- Sr3Pd4Si2 (space group C2/m, No. 12): r2SCAN ε_1 at 633 nm -1.8, imaginary part of the relative permittivity at 633 nm 10
- CaLaPd2In4 (space group Amm2): r2SCAN ε_1 at 633 nm -0.14, imaginary part of the relative permittivity at 633 nm 19
- RhZn3 (space group I4/mmm, No. 139): r2SCAN ε_1 at 633 nm 0.67, imaginary part of the relative permittivity at 633 nm 10
- Ti2NbIn (space group Cmcm, No. 63): r2SCAN ε_1 at 633 nm 3.2, imaginary part of the relative permittivity at 633 nm 21
- BaCaMg2Ag4 (space group R-3m, No. 166): r2SCAN ε_1 at 633 nm -11, imaginary part of the relative permittivity at 633 nm 6.6
- LaPtAl (space group P-62m): r2SCAN ε_1 at 633 nm 0.63, imaginary part of the relative permittivity at 633 nm 16
- FeNiP (space group P4/nmm, No. 129): r2SCAN ε_1 at 633 nm -1.4, imaginary part of the relative permittivity at 633 nm 24
- HfRh4Zn2Ge (space group P4/mmm): r2SCAN ε_1 at 633 nm 11, imaginary part of the relative permittivity at 633 nm 18
- Hf6Rh5Ir (space group Immm, No. 71): r2SCAN ε_1 at 633 nm -5.5, imaginary part of the relative permittivity at 633 nm 7.5
- Cu4AgZn2 (space group Immm, No. 71): r2SCAN ε_1 at 633 nm -14, imaginary part of the relative permittivity at 633 nm 9.3
- Au2ZnGa2 (space group P63/mmc, No. 194): r2SCAN ε_1 at 633 nm -9.8, imaginary part of the relative permittivity at 633 nm 18
- TiRh4Ir (space group Cmmm, No. 65): r2SCAN ε_1 at 633 nm -15, imaginary part of the relative permittivity at 633 nm 40
- RhIr4 (space group R-3m): r2SCAN ε_1 at 633 nm -25, imaginary part of the relative permittivity at 633 nm 38
- BaNi2Ge2 (space group I4/mmm, No. 139): r2SCAN ε_1 at 633 nm -4.8, imaginary part of the relative permittivity at 633 nm 9.0
- La2Ni4GeP3 (space group P4mm, No. 99): r2SCAN ε_1 at 633 nm -0.89, imaginary part of the relative permittivity at 633 nm 15
- CaLa3Pt2 (space group Pmc21, No. 26): r2SCAN ε_1 at 633 nm -6.9, imaginary part of the relative permittivity at 633 nm 15